Calculated properties

| formula | space group | case | functional | remark | result |
|---|---|---|---|---|---|
| apatite-type Ba5ClO15Os3 | - | for T = 600 K | r²SCAN | - | lattice thermal conductivity within one 100 nm grain (a) 0.55 W/(m K); lattice thermal conductivity within one 100 nm grain (b) 0.55 W/(m K); lattice thermal conductivity within one 100 nm grain (c) 0.65 W/(m K) |
| ordered Cu2Ga0.5Al0.5 | C2/m | - | r²SCAN | metallic, and in good metals electrons carry most of the heat | bulk over shear modulus 3.28; longitudinal sound speed 5.09 km/s; transverse sound speed 2.37 km/s; mean sound speed 2.67 km/s; Debye temperature 343 K; minimum lattice thermal conductivity 1.0 W/(m K) |
| CoRu3 | Pmmn | - | r²SCAN | - | electrons per atom (filled shells, Co 3d) 7.7; band centre from the Fermi level (filled shells, Co 3d) -2.51 eV; electrons per atom (filled shells, Ru 4d) 7.2; band centre from the Fermi level (filled shells, Ru 4d) -3.36 eV |
| zinc blende AlAs | - | - | HSE06 with spin-orbit coupling where it matters, averaged at 300 K, over all directions | - | mean hole mass in HSE06 0.56 mₑ |
| O1-NiO2 | P-3m1 | - | MS0 | - | calculated band gap 1.83 eV |
| Al2AuSc3 | P4/mmm | - | r²SCAN | - | width of hyperbolic range 0.00 eV; mean interband ε2 from 800 to 2500 nm 32 |
| Cd3HfMg3O8 | C2/m | - | AM05 | doubtful | hole mass (harmonic mean over directions) 0.772 m_e |
| Co5NiO12 | P-1 | - | HSE | - | electronic permittivity 8.36; refractive index 2.89; birefringence 1.485; reflectance below the gap 0.236; electronic polarisability 30.0 Å³ per formula unit |
| Se3V2 | P21/m | - | GGA-PBEsol | - | density of states within about 0.4 eV of the Fermi level 0.707 states/eV per atom |
| As2F12Mg | P-1 | for T = 300 K | r2SCAN+rVV10 | - | median free path (heat carriers) 12 nm; median speed (heat carriers) 2.1 km/s; median lifetime (heat carriers) 5.2 ps |
| GaAs0.1875Sb0.8125/Al0.4375Ga0.5625As0.0625Sb0.9375 interface, coherently strained to (001)-oriented InP | - | - | HSE06 with spin–orbit coupling | - | electron barrier from the first layer into the second 0.214 eV; hole barrier from the first layer into the second 0.089 eV; calculated first layer's gap 0.630 eV; calculated second layer's gap 0.933 eV |
| As3Ti3V2 | P63/mcm | - | r2SCAN with spin–orbit coupling | - | orbital moments (spins along c, Ti) -0.001 μB; orbital moments (spins along a, Ti) -0.007 μB |